Computed values

Task: estimate the PBEsol result for SrAlPd$_2$Ga (space group I$\bar{4}$m2).
Answer: density of states within about 0.2 eV of the Fermi level 0.499 states/eV per atom, Drude plasma energy (mean over directions) 5.958 eV, Drude plasma energy (in the basal plane) 6.708 eV, resistivity times mean free path, ρλ (mean over directions) 10.66 10⁻¹⁶ Ω m² and resistivity times mean free path, ρλ (in the basal plane) 8.385 10⁻¹⁶ Ω m²

Q: What does r²SCAN give for Lu$_2$ZnSi (space group P4/mmm) (remark: doubtful)?
A: The density of states within about 0.2 eV of the Fermi level is 0.451 states/eV per atom.

Task: estimate the r²SCAN+D3(BJ)-ATM+SOC result for WPtAg (space group P4/nmm) (+2.4% (001) biaxial strain).
Answer: density of states within about 0.2 eV of the Fermi level 0.391 states/eV per atom, energy relative to the unstrained cell 19.89 meV/atom and mean in-plane stress, positive in tension 7.908 GPa

Q: What does AM05+SOC give for CmNi$_2$ (space group Fd$\bar{3}$m)?
A: The density of states within about 0.2 eV of the Fermi level is 0.483 states/eV per atom, the largest spin moment on one atom is 6.116 μB and the largest orbital moment on one atom, in size is 0.122 μB.

Q: What does optB88-vdW give for L21 Ni$_2$CuSn (ε_[110] = +3%, uniaxial)?
A: The density of states within about 0.2 eV of the Fermi level is 0.597 states/eV per atom, the mean Fermi velocity is 5.598 10⁵ m/s, the energy relative to the unstrained cell is 1.736 meV/atom and the uniaxial stress, positive in tension is 1.401 GPa.

Task: estimate the r²SCAN+SOC result for SrZn$_5$ (space group P6/mmm) (remark: doubtful).
Answer: density of states within about 0.2 eV of the Fermi level 0.326 states/eV per atom

Task: estimate the SCAN+rVV10 result for the (311) surface of CrRh3 (space group Pm-3m) (6.8 Å film).
Answer: density of states within about 0.2 eV of the Fermi level 1.167 states/eV per atom, spin polarisation near the Fermi level 27.07 % and largest spin moment on one atom 3.351 μB

Task: estimate the SCAN result for LaCuGe (space group P$\bar{6}$m2) (-0.75% (0001) biaxial strain).
Answer: density of states within about 0.2 eV of the Fermi level 0.675 states/eV per atom, mean Fermi velocity 2.497 10⁵ m/s, energy relative to the unstrained cell 2.522 meV/atom and mean in-plane stress, positive in tension -1.651 GPa